Computed values

Task: estimate the r2SCAN, for the best-conducting or the mean polarisation result for SrLaCuSi3 in Cmmm (remark: above a zero of ε1 at 0.77 eV that is too damped to count).
Answer: energy of the lowest plasmon for the best-conducting or the mean polarisation 13.55 eV

Q: What does PBEsol, for the best-conducting or the mean polarisation give for the Ba-Sr-Ca compound BaSr8Ca4 in I4/m (wavelength: 633, thickness: 10)?
A: The energy of the lowest plasmon for the best-conducting or the mean polarisation is 7.72 eV.

Task: estimate the r2SCAN, for the best-conducting or the mean polarisation result for PrY3Zn2 in P21/m (remark: above a zero of ε1 at 0.95 eV that is too damped to count).
Answer: energy of the lowest plasmon for the best-conducting or the mean polarisation 12.30 eV

Task: estimate the r2SCAN, for the best-conducting or the mean polarisation result for Ruddlesden-Popper Sr2FeO4.
Answer: energy of the lowest plasmon for the best-conducting or the mean polarisation 1.57 eV